Calculations on Ta3V2CN4 in P-6m2 with SCAN yield a ΔE<sub>f</sub> of -1.1 eV atom⁻¹.
With r2SCAN, we obtain for BaRuF6 in R-3m a ΔE<sub>f</sub> of -2.9 eV atom⁻¹.
With r2SCAN, we obtain for monoclinic Ca<sub>2</sub>Al<sub>2</sub>Ge<sub>3</sub> in C2/m a ΔE<sub>f</sub> of -0.4 eV atom⁻¹.
With optPBE-vdW, we obtain for trigonal Ta<sub>2</sub>WTi<sub>2</sub>C<sub>5</sub> in P3m1 a ΔE<sub>f</sub> of -0.3 eV atom⁻¹.